Computed values

PBEsol run on Zr₃C₂N (P-3m1) finished: electrical resistivity of a square nanowire 8 nm wide at 300 K = 27.6 μΩ-cm
PBEsol run on Ti₆Si₂B (P-62m) finished: electrical resistivity of a square nanowire 8 nm wide at 300 K = 19.6 μΩ-cm
PBEsol run on Ni₂TiIn (Fm-3m) finished: electrical resistivity of a square nanowire 8 nm wide at 300 K = 69.7 μΩ-cm